Calculations on a Co_Nb center in tetragonal YNbO4 with r2SCAN with HSE06 band edges (remark: further charges may be stable) yield a zero-phonon line for electron capture in charge state -1 of 2.88 eV, a dFC (electron capture, initial charge state -1) of 0.89 eV, a mean phonon energy of the q → q − 1 electron-capture transition with q = -1 of 66 meV, a lower bound on the Huang–Rhys factor S for electron capture in charge state -1 of 13.6, a classical barrier height Eb for radiationless electron capture at defect charge -1 of 1.11 eV and a peak emission energy Eem for electron capture at charge -1 (if radiative) of 1.99 eV.
Calculations on Sn on Zn's site next to Sn on Zn's site in wurtzite ZnO [P63mc] with PBE0 yield an E_bind ((Sn_Zn-Sn_Zn)^{+2} from Sn_Zn^{+1} + Sn_Zn^{+1}, > 0 is attractive) of 0.16 eV.
Calculations on ZnGeO3 [Amm2] with r2SCAN yield a maximum Pockels coefficient r_max of 1.40 pm/V, a (n³r)_max of 7.14 pm/V and a largest n³r divided by the dielectric constant along the field of 1.13 pm/V.
Calculations on Sc5CCl8 [C2/m] with r2SCAN yield a compression modulus of 37 GPa.
Calculations on CuS3O9 [Cc] with r2SCAN yield a C11 of 45.1 GPa, a C12 of 32.8 GPa, a C13 of 31.5 GPa, a C22 of 56.6 GPa, a C23 of 30.5 GPa and a C33 of 41.3 GPa.
With MACE-MPA-0 (machine-learned potential), we obtain for Rh6CoPt [Cmmm] (remark: without LO-TO splitting) an ω_max(Γ) of 229 cm⁻¹.
With r2SCAN, we obtain for Zr2Ti2C3 [C2/m] an average QTAIM charge of Zr of 1.71 e, an average QTAIM charge of Ti of 1.45 e and an average QTAIM charge of C of -2.11 e.
With r2SCAN+rVV10, we obtain for a TiAl(110)/Sr3Sn2O7(100) stack a closest atomic contact across the interface of 1.96 angstrom and an interface dipole barrier of 3.15 eV.
Calculations on SrCuCrAs2 [I-4m2] with r2SCAN yield a density of states within about 0.2 eV of the Fermi energy of 0.379 states/eV per atom, a spin polarization P close to the Fermi level of 99.16 % and a maximum site-projected spin moment of 3.189 μ_B.
With r2SCAN, we obtain for Ta4MnFe3 [P4/mmm] a N(EF) including spin-orbit coupling of 0.50 per eV per atom and a SOC-corrected cohesive energy of 5.97 eV/atom.
With r2SCAN, we obtain for Sc2CoAu [P4/mmm] a spectral position of the reflectivity minimum of 560 nm and a reflectance R(λ_dip) of 37 %.
Calculations on Ti4Ta2Nb5 [P-1] with r2SCAN yield an E_form of 0.04 eV/atom.
Calculations on Sb4As2Te3 [P-3m1] with r2SCAN+D4 yield a compression modulus of 35 GPa.
With r2SCAN+U shifted to the HSE06 gap, we obtain for Na3MnCr2O6 [C2/m] a direct optical absorption onset E_onset at 1 μm⁻¹ of 3.43 eV, a calculated blueshift of the absorption onset from the bandgap of 0.49 eV, a direct optical absorption onset E_onset at 10 μm⁻¹ of 3.63 eV, an absorption coefficient at 589 nm from direct transitions of 0.00 per μm and an ideal solar cell efficiency for a 0.5 μm thick absorber with direct absorption only of 1.8 %.
With HSE06, we obtain for Dy6WO12 [R-3] (remark: 4f levels left out) a calculated VBM–CBM gap of 4.42 eV.
Calculations on GdSbTe3 [R3m] with r2SCAN+rVV10 yield a density ρ of 6.52 g cm⁻³, a decomposition energy ΔEd (compound minus competing phases) of 36 meV/atom and an E_coh per atom of 3.77 eV/atom.